Calculated properties

crystal  symmetry  method  result
CdTiO3  Pmc2_1  r²SCAN  electron density-of-states effective mass 5.8 m_0; CB effective density of states at room temperature 3.5e+20 cm^-3; energy separation to the next conduction band 0.00 eV; effective mass (holes) 3.3 m_0; density-of-states mass m_d* for holes 3.6 m_0; VB effective density of states at room temperature 1.7e+20 cm^-3
RaZnOS  Cmcm  r²SCAN  electron density-of-states effective mass 0.25 m_0; CB effective density of states at room temperature 3.1e+18 cm^-3; energy separation to the next conduction band 1.05 eV; effective mass (holes) 0.81 m_0; density-of-states mass m_d* for holes 1.1 m_0; VB effective density of states at room temperature 2.9e+19 cm^-3
Na4TlY3O8  R-3m  r²SCAN  electron density-of-states effective mass 0.40 m_0; CB effective density of states at room temperature 6.3e+18 cm^-3; energy separation to the next conduction band 3.05 eV; effective mass (holes) 2.4 m_0; density-of-states mass m_d* for holes 5.9 m_0; VB effective density of states at room temperature 3.6e+20 cm^-3
Pr3ReO8  P21/c  r²SCAN  electron density-of-states effective mass 3.5 m_0; CB effective density of states at room temperature 1.6e+20 cm^-3; energy separation to the next conduction band 0.00 eV; effective mass (holes) 8.1 m_0; density-of-states mass m_d* for holes 8.3 m_0; VB effective density of states at room temperature 6e+20 cm^-3
PbMnIrO6  P-31c  r2SCAN+U  electron density-of-states effective mass 18 m_0; CB effective density of states at room temperature 1.9e+21 cm^-3; gap to the next-higher conduction band in the same spin channel 0.19 eV; effective mass (holes) 0.58 m_0; density-of-states mass m_d* for holes 0.56 m_0; VB effective density of states at room temperature 1.1e+19 cm^-3
C2H8NBr  P2_1/m  r2SCAN+rVV10  electron density-of-states effective mass 0.82 m_0; CB effective density of states at room temperature 1.9e+19 cm^-3; energy separation to the next conduction band 0.80 eV; effective mass (holes) 4.6 m_0; density-of-states mass m_d* for holes 8.1 m_0; VB effective density of states at room temperature 5.8e+20 cm^-3
BaZn3ScGaO7  P6_3mc  r²SCAN  electron density-of-states effective mass 0.35 m_0; CB effective density of states at room temperature 5.2e+18 cm^-3; energy separation to the next conduction band 1.51 eV; effective mass (holes) 3.2 m_0; density-of-states mass m_d* for holes 7.4 m_0; VB effective density of states at room temperature 5.1e+20 cm^-3
Ag3AsS4  Pmn2_1  r²SCAN  electron density-of-states effective mass 0.18 m_0; CB effective density of states at room temperature 2e+18 cm^-3; energy separation to the next conduction band 0.67 eV; effective mass (holes) 1.1 m_0; density-of-states mass m_d* for holes 2.0 m_0; VB effective density of states at room temperature 7e+19 cm^-3
SrCrF5  C2/c  r2SCAN+U  electron density-of-states effective mass 7.2 m_0; CB effective density of states at room temperature 4.8e+20 cm^-3; gap to the next-higher conduction band in the same spin channel 0.91 eV; effective mass (holes) 29 m_0; density-of-states mass m_d* for holes 20 m_0; VB effective density of states at room temperature 2.2e+21 cm^-3
Na2ZrSe2S  C2/m  r²SCAN  electron density-of-states effective mass 0.77 m_0; CB effective density of states at room temperature 1.7e+19 cm^-3; energy separation to the next conduction band 0.25 eV; effective mass (holes) 0.85 m_0; density-of-states mass m_d* for holes 1.7 m_0; VB effective density of states at room temperature 5.4e+19 cm^-3
CsCN7  P2_12_12_1  r²SCAN  electron density-of-states effective mass 8.8 m_0; CB effective density of states at room temperature 6.6e+20 cm^-3; energy separation to the next conduction band 0.00 eV; effective mass (holes) 9.3 m_0; density-of-states mass m_d* for holes 18 m_0; VB effective density of states at room temperature 1.8e+21 cm^-3
LaPoCl  P4/nmm  r2SCAN+rVV10  electron density-of-states effective mass 0.50 m_0; CB effective density of states at room temperature 8.8e+18 cm^-3; energy separation to the next conduction band 0.81 eV; effective mass (holes) 0.48 m_0; density-of-states mass m_d* for holes 0.98 m_0; VB effective density of states at room temperature 2.4e+19 cm^-3
AgRhF4  C2/c  r²SCAN  electron density-of-states effective mass 4.5 m_0; CB effective density of states at room temperature 2.4e+20 cm^-3; energy separation to the next conduction band 0.00 eV; effective mass (holes) 4.4 m_0; density-of-states mass m_d* for holes 7.5 m_0; VB effective density of states at room temperature 5.1e+20 cm^-3
C18H12ClN2O2Rh  P-1  r2SCAN+rVV10  electron density-of-states effective mass 4.9 m_0; CB effective density of states at room temperature 2.7e+20 cm^-3; energy separation to the next conduction band 0.10 eV; effective mass (holes) 26 m_0; density-of-states mass m_d* for holes 13 m_0; VB effective density of states at room temperature 1.2e+21 cm^-3
Sc3SI4Br3  P3m1  r2SCAN+rVV10  electron density-of-states effective mass 5.6 m_0; CB effective density of states at room temperature 3.3e+20 cm^-3; energy separation to the next conduction band 0.00 eV; effective mass (holes) 1.5 m_0; density-of-states mass m_d* for holes 2.9 m_0; VB effective density of states at room temperature 1.2e+20 cm^-3
Sr3SnSe4  P4/mmm  r2SCAN+rVV10  electron density-of-states effective mass 0.63 m_0; CB effective density of states at room temperature 1.3e+19 cm^-3; energy separation to the next conduction band 0.77 eV; effective mass (holes) 0.16 m_0; density-of-states mass m_d* for holes 0.62 m_0; VB effective density of states at room temperature 1.2e+19 cm^-3